At the GGA-PBEsol level, BaMn2Ge2 (I4/mmm, No. 139) (opposite spins on successive (110) layers) shows an average volume per atom of 20.3 Å³ per atom.
According to MACE-MPA-0 (machine-learned potential), Ba2Zn2SiSn (P-6m2) (remark: without LO-TO splitting) has an ω_max(Γ) of 189 cm^-1.
According to GGA-PBEsol, ZrRhPdCu (Pmmm, No. 47) has a lowest zone-center optical phonon frequency (negative if imaginary) of 145.1 cm^-1.
According to r²SCAN, ZnV2Se4 (C2/m, No. 12) (biaxially strained by +1.5% in the (001) plane, cell otherwise fixed) has a mean density of states in a window of roughly ±0.2 eV centred on E_F of 0.440 states/eV per atom, an energy relative to the unstrained structure of 4.470 meV/atom and a half-trace of the in-plane stress tensor (compression negative) of 2.519 GPa.
According to r²SCAN, a (100)-oriented surface of SrLaMgTaO6 (P21, No. 4) has a surface energy γ of 1.38 J/m2.
At the r2SCAN+U shifted to the HSE06 gap level, MnVF4 (Cmmm, No. 65) shows a direct absorption edge (α = 1 μm⁻¹) of 4.52 eV, a calculated offset of the absorption onset above the band gap of 1.50 eV, a direct absorption edge (α = 10 μm⁻¹) of 4.78 eV, an optical absorption coefficient for vertical transitions at a wavelength of 589 nm of 0.00 per μm and an ideal solar cell efficiency for a 0.5 μm thick absorber with direct absorption only of 0.0 %.
According to HSE06, a (11-20)-oriented surface of CrAlF6 (R-3, No. 148) (thickness t = 7.4 Å) has a surface energy γ of 0.94 J/m2.
At the r2SCAN+rVV10 level, PuBr3-type DyCl3 shows a formation energy from the elements of -2.72 eV atom⁻¹. As measured, it has a formation enthalpy of -977 kJ/mol (γ, PuBr3 type, 298 K).
At the r²SCAN level, CoNi2Cu (Pmmm, No. 47) shows a net magnetization of 0.80 μB/atom.
At the r²SCAN level, Ca3PdIn3Si2 (P-62m, No. 189) shows an electric field gradient (EFG) V_zz at calcium nuclei of -0.65 ×10²¹ V/m², a (V_xx − V_yy)/V_zz at the Ca site of 0.85, a size of the Ca NMR quadrupolar coupling C_Q of 0.639 MHz, a highest nuclear quadrupole resonance frequency of calcium of 0.126 MHz, an electric field gradient (EFG) V_zz at palladium nuclei of 4.61 ×10²¹ V/m² and a (V_xx − V_yy)/V_zz at the Pd site of 0.00.
At the r2SCAN+rVV10 with HSE06 band edges level, I4/mmm Ba2ZrO4(001) on Pnma Nd2S3(101) (remark: 4f levels left out) shows a valence band lineup (Ba2ZrO4 measured from Nd2S3) of -1.07 eV and a conduction band lineup (Ba2ZrO4 measured from Nd2S3) of 2.11 eV.
According to r2SCAN + spin-orbit coupling, p-type carriers in Sr2Ag2ZrS5 (C2/m, No. 12) (remark: The undoped crystal's own electrons and holes change the coefficient by 10 μV/K or more up to 10¹⁸ per cm³ at 600 K and up to 10¹⁹ at 900 K, and the second set's often at heavier doping and lower temperature too. Those values, of which some even have their sign reversed, hang on the gap, and on giving electrons and holes the same relaxation time. r2SCAN usually makes a gap too narrow. HSE06 gives these bands a gap of 1.16 eV) has a maximum S²σ/τ at room temperature of 4.0 ×10¹⁰ W/(m K² s), a maximum S²σ/τ at 600 K of 9.8 ×10¹⁰ W/(m K² s) and a maximum S²σ/τ at 900 K of 16 ×10¹⁰ W/(m K² s).
At the r²SCAN level, PtNi7 (P-6m2, No. 187) shows an average volume per atom of 11.3 Å³ per atom.
According to HSE06, the random-alloy phase of Zn0.114Cd0.886Te (F-43m, No. 216) has a calculated band gap of 1.63 eV.
According to r²SCAN, La2CuAg (P4/mmm, No. 123) has a minimum lanthanum–copper bond distance d_min of 3.15 Å and a minimum lanthanum–silver bond distance d_min of 3.31 Å.
At the r²SCAN level, Ca3CoMnO6 (R-3c, No. 167) shows a density ρ of 4.36 g/cm3, an energy relative to competing phases of -13 meV/atom and a cohesive energy of 5.45 eV atom⁻¹.
According to r²SCAN, WGe2 (I4/mmm) (remark: without LO-TO splitting) has an ω_max(Γ) of 272 cm^-1.
At the r²SCAN level, Ba6Ir2In (Immm, No. 71) shows a formation energy from the elements of -0.25 eV atom⁻¹.
According to r²SCAN, a (210)-oriented surface of Ba2InTaO6 (Fm-3m, No. 225) has a surface energy γ of 1.38 J/m2.
At the r²SCAN level, BaIrO4 (P-1, No. 2) shows a modulus of rigidity of 23 GPa and a Young's modulus of 63 GPa.
At the r2SCAN+rVV10 with HSE06 band edges level, a vacant selenium site in WSeS (P-3m1, No. 164) shows an emission linewidth at room temperature for hole capture by the -1 charge state of 0.18 eV.
At the r²SCAN level, RuPd12Pt3 (P4/mmm, No. 123) shows a spontaneous magnetization of 0.37 T and a spin polarization P at the Fermi energy of -31 %.
At the r²SCAN level, YbCo2Al8 (Pbam, No. 55) shows a modulus of rigidity of 78.7 GPa, a Young's modulus of 190 GPa, a Poisson's ratio of 0.21, a density ρ of 4.88 g/cm3, a bulk modulus −V(∂P/∂V) of 109 GPa and a universal anisotropy index A^U of 0.06.
At the HSE06 level, YZr2N3 (I4/mmm, No. 139) (+0.5% equibiaxial strain in (001)) (remark: without LO-TO splitting) shows an ω_max(Γ) of 522 cm^-1.